First-principles data

HSE06 hybrid DFT run on Al2GaB2P5 in Cm, +4.5% uniaxial strain along [010], other dimensions held finished: lowest zone-center optical phonon frequency (negative if imaginary) = 113.4 cm-1
r2SCAN+rVV10 with HSE06 band edges run on Sr2SnS4 in Ama2, Sb substitutional on Sn (remark: further charges may be stable) finished: PL FWHM (300 K, hole capture, initial charge -1) = 0.56 eV
r2SCAN+rVV10 run on VSe2Br2 in P-1 finished: mean atomic volume = 27.6 Å3/atom
r2SCAN meta-GGA run on magnesium imide in P6/m finished: rms vibrational amplitude of magnesium along a single axis at T = 0 K = 0.056 angstrom, rms vibrational amplitude of nitrogen along a single axis at T = 0 K = 0.060 angstrom, rms vibrational amplitude of hydrogen along a single axis at T = 0 K = 0.159 angstrom
HSE06 hybrid DFT run on fluorite-type neptunium dihydride, +2.4% biaxial strain in the (001) plane (remark: not the ground state) finished: magnetic moment = 1.20 μB per atom
r2SCAN+rVV10 run on Ta11W5Sn in P4/nmm, (001) surface plane finished: work function φ = 4.46 eV
r2SCAN+rVV10 run on C22H32NiO4P2S4 in P-1 finished: principal EFG component Vzz at the Ni site = -19.5 ×10²¹ V/m², ηQ(Ni) = 0.04, magnitude of the Ni quadrupole coupling constant = 76.5 MHz, max. NQR freq. (Ni) = 38.2 MHz, principal EFG component Vzz at the P site = -4.33 ×10²¹ V/m², ηQ(P) = 0.98
r2SCAN meta-GGA run on Mn7Si3O14 in P21 finished: elastic shear modulus = 47 GPa, elastic modulus = 125 GPa
r2SCAN shifted to the HSE06 gap run on Cs4Pu3Si4O17 in C2/m finished: computed E_onset − Eg = 0.01 eV, direct absorption edge (α = 10 μm⁻¹) = 1.23 eV, ideal solar cell efficiency for a 0.5 μm thick absorber with direct absorption only = 31.4 %
HSE06 hybrid DFT run on Hf–Si–O glass (16.7 at.% Hf, 16.7 at.% Si and 66.7 at.% O), C substitutional on O, mean over sites (remark: this method failed its lab check; a learned potential made the glass) finished: trap level Et − Ev (2+/+) = 2.75 eV, trap depth Ec − Et (2+/+) = 3.19 eV, trap level Et − Ev (+/0) = 3.11 eV, donor ionization energy (+/0) = 2.83 eV, acceptor ionization energy (0/−) = 3.49 eV, trap depth Ec − Et (0/−) = 2.45 eV
r2SCAN meta-GGA run on GdAmV2O8 in I-4m2 finished: splitting between the top valence band and the next same-spin band = 0.09 eV
r2SCAN+rVV10 run on Cu2CdGeTe2Se2 in C2, at 300 K finished: κL = 3.7 W/mK, lattice thermal conductivity without isotope scattering = 3.8 W/mK, lattice contribution to the thermal conductivity with 100 nm grains = 1.9 W/mK, lattice heat diffusivity = 2.4 mm²/s, heat capacity at constant volume (Cv) = 1.57 MJ/(m³ K), mode-heat-capacity-weighted average anharmonic linewidth as a percentage of frequency = 2.4
r2SCAN+rVV10 with HSE06 band edges run on zinc telluride in P63mc, Te on the Zn site, site 2b at 1/3 2/3 0.75 (remark: further charges may be stable) finished: PL FWHM (300 K, hole capture, initial charge -2) = 0.32 eV
PBE0 run on α-Al2O3 in R-3c, Ga on Al's site next to Zr on Al's site finished: trap level Et − Ev (+/−) = 6.46 eV
r2SCAN with HSE06 band edges run on HZO in P21, F substitutional on O, site 2a at 0.43 0.14 0.37 finished: N_unpaired (q = +1) = 0.00, N_unpaired (q = 0) = 1, N_unpaired (q = -1) = 0.00
r2SCAN meta-GGA run on Pd2Pt5P2 in P-1 finished: unscreened Drude plasma frequency ħω_p = 4.36 eV, smallest principal Drude plasma energy ħω_p = 3.90 eV, −ε′/ε″ (633 nm) = 0.15, percentage of solar radiation absorbed by an opaque slab = 39 %, luminous transmittance of a 10 nm thick film = 22 %, width of the photon-energy range with hyperbolic dispersion = 0.00 eV